Calculated properties

Within HSE06+D3, C6H7NO3 (space group P21/m) is found to have a volume of the conventional unit cell (34 atoms) of 318.9 Å³. KCu3S2 (space group C2/m) was studied in DFT (r2SCAN), where its volume of the conventional unit cell equals 426.2 Å³ and its number of formula units Z equals 4. Within PBE+D3, In<sub>2</sub>SeS (space group #187) is found to have a volume of the conventional unit cell of 228.6 Å³, a number of formula units Z of 2 and a volume per atom of 28.57 Å³. calcium zirconium titanium oxide (Ca<sub>2</sub>ZrTiO<sub>6</sub>) (space group #123) was studied in rigid-ion Morse (force field), where its volume of the conventional unit cell equals 127.2 Å³ and its number of formula units Z equals 1.